Simulation summary

When Rb₆OBr₄ (R3̄c) is calculated with r²SCAN, the magnetic moment per formula unit is 0.00 μB. When defect chalcopyrite CdAl2Se4 (I-4) is calculated with r²SCAN, the net magnetic moment per formula unit is 0.00 μB. We ran GGA-PBE on TiScLa₂O₆ (P4/mmm) and found that its magnetic moment is 0.35 μB per formula unit. We ran r²SCAN on infinite-layer FeSrO₂ (P4/mmm) (remark: other calculations of this phase find no net moment) and found that its net magnetic moment is 3.58 μB per formula unit. We ran HSE on BaGd2S3 (C2/m) and found that its total magnetic moment is 0.00 μB per formula unit. When Fe₄SrO₇ (P3̄1c) is calculated with r2SCAN+U, the net magnetic moment is 0.00 μB/formula unit. When InCuZr (F4̄3m) is calculated with r²SCAN, the magnetic moment is 0.00 μB per formula unit. When Mn₂Li₃O₅ (P1̄) is calculated with r2SCAN+U, the net magnetic moment per formula unit is 0.00 μB. When InNaTe₂ (I4̄2d) is calculated with r²SCAN, the net moment is 0.00 μB/formula unit. We ran PBE0 on orthorhombic neodymium orthoferrite (remark: in its own antiferromagnetic order; 4f moments left out) and found that its total spin moment is 0.00 μB per formula unit. We ran TM on Sc3CoAg2 (P4/mmm) and found that its total magnetic moment is 0.48 μB/formula unit. When RhLi₄H₄ (I4/m) is calculated with GGA-PBEsol, the total magnetic moment is 0.00 μB per formula unit. We ran r2SCAN+U+rVV10 on MnIBr (P2₁/c) and found that its total magnetic moment is 0.00 μB per formula unit. We ran r²SCAN on BaLi₂Te₂ (P3̄m1) and found that its net moment is 0.00 μB per formula unit. When LaLi₄P₂ (R3̄m) is calculated with r²SCAN, the total magnetic moment is 0.00 μB per formula unit. When Y₅Sb₃ (P6₃/mcm) is calculated with GGA-PBE, the total spin moment is 0.29 μB/formula unit. When Ti3CrN4 (Pm-3m) is calculated with BEEF-vdW, the net magnetic moment per formula unit is 2.41 μB. When Hf₇Sc₂N₁₀ (P1̄) is calculated with r²SCAN, the net moment is 0.00 μB per formula unit. We ran r²SCAN on Sr2CuFeO3S (P4/nmm) and found that its magnetic moment per formula unit is 0.00 μB. When MnCdS₂ (R3m) is calculated with PW91 (remark: not the ground state), the magnetic moment is 5.00 μB/formula unit. When La₇Se₈ (Fm3̄m) is calculated with r²SCAN, the net moment is 0.00 μB/formula unit. When TaNiTe₅ (Cmcm) is calculated with r2SCAN+rVV10, the total spin moment is 0.00 μB per formula unit. We ran r²SCAN on Cu₂ScLiSb₂ (P3̄m1) and found that its magnetic moment is 0.00 μB per formula unit. We ran r²SCAN on SmZrSn (I4/mmm) (remark: 4f moments left out) and found that its magnetic moment per formula unit is 1.66 μB. We ran GGA-PBEsol on Mg2Sc2Co (I4/mmm) (remark: other calculations of this phase find no net moment) and found that its magnetic moment is 0.60 μB per formula unit. We ran r2SCAN+rVV10 on Sn₂ZnBaSe₆ (P1) and found that its magnetic moment is 0.00 μB/formula unit. We ran BEEF-vdW on VTiS₃Se (Pm) (remark: another spin order may be lower) and found that its net magnetic moment per formula unit is 1.06 μB. When Bi₃Ba₂ (Immm) is calculated with r²SCAN, the magnetic moment per formula unit is 0.00 μB. When OF₈S (P2₁) is calculated with r2SCAN+rVV10, the total spin moment is 0.00 μB per formula unit. We ran r²SCAN on La3TiAl2O9 (P4/mmm) (remark: another spin order may be lower) and found that its net magnetic moment per formula unit is 0.92 μB. We ran r²SCAN on Ni₂Te (P3̄m1) and found that its magnetic moment per formula unit is 0.00 μB. We ran r2SCAN+rVV10 on La2PbSb3Se2 (C2/m) and found that its magnetic moment is 0.00 μB/formula unit.